LiHgNpO5 (C2/c)
functional: HSE06
calculated least direct gap: 2.67 eV
calculated band gap with spin-orbit coupling: 2.28 eV
calculated least direct gap with spin-orbit coupling: 2.28 eV

ordered AlP0.75As0.25 (P3m1)
functional: SevenNet-l3i5+D3(BJ) (machine-learned potential)
lowest optical phonon at the zone centre (negative if imaginary): 67.69 cm⁻¹

C8H16Cu4I4S4 (P4/n)
functional: r2SCAN+rVV10
bulk modulus: 15 GPa

cubic titanium trialuminide, at a temperature of 600 K
functional: r2SCAN
frequency below which heat is carried (50%): 189 cm-1
frequency below which heat is carried (90%): 286 cm-1

Al3Ir2NiTi2Hf (Amm2)
functional: r2SCAN
mean interband ε2 from 800 to 2500 nm: 34

Co3PdSiGe3 (Cm), copper substituting for palladium, 1 out of 4
functional: r2SCAN+SOC
density of states within about 0.4 eV of the Fermi level: 0.502 states/eV per atom

TaOIBrCl (C2/m)
functional: r2SCAN+rVV10
mean Bader basin volume (Ta): 11.3 Å³
mean Bader basin volume (O): 14.5 Å³
mean Bader basin volume (I): 43.7 Å³
mean Bader basin volume (Br): 33.1 Å³
mean Bader basin volume (Cl): 30.2 Å³

BaLaCl5 (C2/c)
functional: r2SCAN+rVV10
elastic constant (C11): 72.8 GPa
elastic constant (C12): 27.6 GPa
elastic constant (C13): 33.2 GPa
elastic constant (C22): 70.1 GPa
elastic constant (C23): 28.3 GPa
elastic constant (C33): 56.4 GPa

C9H12BrNO3S (P-1)
functional: r2SCAN+rVV10
mean Bader charge (C): 0.13 e
mean Bader charge (H): 0.08 e
mean Bader charge (O): -1.28 e
mean Bader charge (N): -1.37 e
mean Bader charge (S): 3.17 e
mean Bader charge (Br): -0.14 e

VNb2C2 (C2/m)
functional: r2SCAN
bulk modulus: 239 GPa

Ru2GeSb (Pmc2_1)
functional: r2SCAN
nearest neighbours (Ru–Ge): 2.41 Å
nearest neighbours (Ru–Sb): 2.61 Å

LaFe2Si (R3m)
functional: LDA
density of states within about 0.2 eV of the Fermi level: 0.959 states/eV per atom
mean Fermi velocity: 2.324 10⁵ m/s
spin polarisation near the Fermi level: 13.27 %
largest spin moment on one atom: 1.271 μB

Ti6O11 (P1)
functional: HSE06, on the structure from r2SCAN+U, of the electrons alone, at long wavelengths
refractive index: 2.574
birefringence: 0.574

AlIn5Sr6 (Cmmm)
functional: r2SCAN
interband ε2 (0.5 eV): 14
interband ε2 (0.75 eV): 13
interband ε2 (1 eV): 12
interband ε2 (1.25 eV): 18
interband ε2 (1.5 eV): 17
interband ε2 (2 eV): 9.1

UCu3K2S5 (Cmcm)
functional: r2SCAN
rms displacement at 298 K (U, a): 0.074 Å
rms displacement at 298 K (U, b): 0.097 Å
rms displacement at 298 K (U, c): 0.082 Å
rms displacement at 298 K (S, a): 0.098 Å
rms displacement at 298 K (S, b): 0.104 Å
rms displacement at 298 K (S, c): 0.098 Å

La5Pb3I (P63/mcm)
functional: r2SCAN
mean Bader charge (La): 1.26 e
mean Bader charge (Pb): -1.82 e
mean Bader charge (I): -0.84 e

ordered Rb1.5K0.5O3 (C2/c)
functional: HSE06
calculated gap of one spin: 4.81 eV

SiO2/Si(001):In_Si, interface site, graded model, incorporated dose: 1.69x10^14 at/cm2
functional: HSE06
remark: includes band bending; a lone dopant may differ; an idealized interface; this method failed its lab check
potential step from the dopant (rise of SiO2's bands against Si's): 0.42 eV

NiCrP (Pnma), (001) facet, 6.7 Å slab
functional: PBEsol
remark: not the ground state
surface energy: 2.17 J/m2

Rh5Sc6Ge (Immm)
functional: r2SCAN
resistivity times mean free path along worst axis: 20.7 ×10⁻¹⁶ Ω m²

Fe7Y3B2 (R-3m)
functional: r2SCAN
electrons per atom (filled shells, Y 4d): 2.3
band centre from the Fermi level (filled shells, Y 4d): -1.94 eV
electrons per atom (filled shells, Fe 3d): 6.7
band centre from the Fermi level (filled shells, Fe 3d): -2.33 eV
electrons per atom (filled shells, B 2p): 2.8
band centre from the Fermi level (filled shells, B 2p): -3.35 eV

IrPuSrO6 (P-31c)
functional: r2SCAN shifted to the HSE06 gap
calculated onset above band gap: 0.20 eV
onset of direct absorption at 10 per μm: 1.55 eV
direct absorption at 589 nm: 15 per μm
efficiency of an ideal solar cell 0.5 μm thick by direct absorption: 26.7 %

W5Nb2Ta2 (Immm)
functional: r2SCAN+D3(BJ)-ATM
energy of formation: -0.06 eV/atom

C5H12MnN2O9 (P-1)
functional: r2SCAN+U+rVV10 shifted to the HSE06 gap
refractive index at 589 nm (at 27° from b): 1.46
refractive index at 589 nm (at 25° from a): 1.72
refractive index at 589 nm (at 19° from c): 1.74